DFT results

Calculations on the orthorhombic AlPtCa (100) surface (Pnma) (10.6 Å thick) with HSE06 (remark: doubtful: it includes the strain energy of another functional's geometry) yield a surface energy σ of 1.24 J/m2.
With r²SCAN, we obtain for Ca3Ni6Sn5 (Immm) a CIE 1976 lightness of 75, a CIELAB a* of 1, a b* of 6 and a colour coordinate C* (CIELAB) of 6.
Calculations on YCrO3 (R-3c) with r2SCAN+U yield a VB1–VB2 splitting in the spin channel of the VBM of 0.12 eV.
Calculations on trigonal Pd12La2Sb7 (P-3) with r²SCAN yield a free-carrier plasma frequency of 2.76 eV, a Fermi velocity vF (rms) of 4.15 ×10⁵ m/s, a ρλ of 28.6 ×10⁻¹⁶ Ω m², a ħω_p,min of 2.04 eV, a highest plasma frequency ωp in any direction of 3.81 eV and a ρλ along the most favorable axis of 16.1 ×10⁻¹⁶ Ω m².
With r²SCAN, we obtain for rhombohedral RuFrF6 (R-3m) an antiferromagnetic ordering temperature of 2.8 K, a T_ord (mean field) of 3.8 K, a Weiss constant θ of -4.0 K, a magnon bandwidth of 0.67 meV and a maximum magnon velocity of 0.34 km/s.
With r²SCAN, we obtain for cristobalite-type BPO4 (I-4) a net spin moment of 0.00 μ_B/atom.
With vdW-DF3-opt2, we obtain for orthorhombic BiSc8Sb3S4 (Fmm2) an average volume per atom of 21.6 Å³/atom.
Calculations on CaScCuSe3 (P21/m) with PET-OMat-S (machine-learned potential) yield a bulk modulus B0 of 53 GPa.
Calculations on a neutral Sn monovacancy (VSn) in monoclinic SnZnSc2N4 (Pm) (32-atom supercell) with LDA (remark: doubtful: the moment doesn't fit the electron count, so bands are partly filled on this k-mesh) yield a total magnetic moment per cell of 2.517 μB and a highest spin moment of any atom of 0.377 μB.
Calculations on VN(100)/HgPo(100) with r2SCAN+rVV10 yield an interfacial work of separation of 0.87 J/m2, a minimum atom–atom distance between film and substrate of 2.96 Å and a contact potential of -0.96 eV.
With r²SCAN, we obtain for AlTi4N3 (P63/mmc) a single-axis rms displacement u_rms (Al, 298 K) of 0.076 Å, a single-axis rms displacement u_rms (Ti, 298 K) of 0.053 Å and a single-axis rms displacement u_rms (N, 298 K) of 0.057 Å.
Calculations on hexagonal Sn6Nb6Tb (P6/mmm) with r²SCAN yield an E_f of -0.36 eV atom⁻¹.
Calculations on tetragonal Ga4AuRh3La2 (P-4m2) with r²SCAN yield a CIE 1976 lightness of 79, a CIELAB a* of -3, a b* of 1 and a colour coordinate C* (CIELAB) of 4.
Calculations on RbHgRu2O8 (C2/m) with HSE06 yield a magnitude of the largest Ru magnetic moment within atomic spheres of 0.55 μB and a magnitude of the largest O magnetic moment within atomic spheres of 0.21 μB.
With r2SCAN+rVV10, we obtain for trigonal Bi2Se2ICl (P3m1) a me* (DOS) of 0.70 m₀, a CB effective density of states at room temperature of 1.5e+19 per cm³, an energy separation to the next conduction band of 0.77 eV, a hole mass of 1.6 m₀, an effective hole mass for density of states calculations of 6.1 m₀ and a VB effective density of states at room temperature of 3.8e+20 per cm³.
Calculations on tetragonal Au7Ba2As (P-4m2) with r²SCAN yield an electron occupation of the 4p subshell per arsenic atom of 3.9 and a normalized first moment of the occupied As 4p projected density of states about EF of -3.38 eV.
With PBEsol, we obtain for orthorhombic GaAuZr2 (Pmmm) (remark: without LO-TO splitting) a highest phonon wavenumber at q = 0 (without LO–TO splitting) of 226 cm⁻¹.
Calculations on CdBeTe2 (Pmc21) with r2SCAN+rVV10 yield a rate of change of the band gap with pressure of -37.2 meV/GPa, a computed dE_g/d ln V of 1.86 eV and a K of 49.9 GPa.
With r²SCAN, we obtain for hexagonal GaFe3As (P-6m2) a ρ × λ (worst axis) of 15.6 ×10⁻¹⁶ Ω m² and a degree of transport spin polarisation of 71 %.
With PBEsol, we obtain for tetragonal SnZrO4 (I4_1md) a softest optical mode frequency at q = 0 (negative if unstable) of 61.16 cm⁻¹.
Calculations on Li2BrCl (P-4m2) with r²SCAN yield an average volume per atom of 22.6 Å³/atom.
With r²SCAN, we obtain for orthorhombic ThCa2S4 (Cmmm) (-4.5% uniaxial deformation along [001]) a longest Th–X distance (X = first-shell neighbor) of 2.791 Å and an average lateral strain of 1.235 %.
Calculations on tetragonal BiGaAu5 (P4/mmm) with r²SCAN yield an average volume per atom of 20.3 Å³/atom.
With r²SCAN, we obtain for monoclinic CsVO5Se (P2_1) an avg. Bader vol. (Cs) of 37.0 Å^3, an avg. Bader vol. (V) of 7.4 Å^3, an avg. Bader vol. (Se) of 15.7 Å^3 and an avg. Bader vol. (O) of 17.1 Å^3.